DFT results

[r2SCAN] TaTiH4 (Pmmn): unit cell volume (12 atoms) = 88.68 Å³
[r2SCAN+rVV10] Hf4C3N (R-3m): unit cell volume (hexagonal axes) = 293.3 Å³, number of formula units Z = 3
[r2SCAN] Ti2N (P-3m1): cell volume V (Z = 1) = 36.99 Å³, volume per atom = 12.33 Å³
[PBEsol] SnNiCaGe2 (Fmm2): cell volume V (Z = 4) = 393.8 Å³
[revPBE+D3] NiLa (Cmcm): volume of the unit cell = 172.2 Å³, number of formula units Z = 4, volume per atom = 21.52 Å³
[SCAN] SnSiGe2 (I-42d): cell volume V = 394.2 Å³, number of atoms in the cell = 16
[HSE03] B2 BiU: conventional cell volume = 57.49 Å³, number of atoms in the cell = 2
[r2SCAN] Ti5Ni3 (Im-3m): unit cell volume = 224.0 Å³, number of atoms in the cell = 16, volume per atom = 14.00 Å³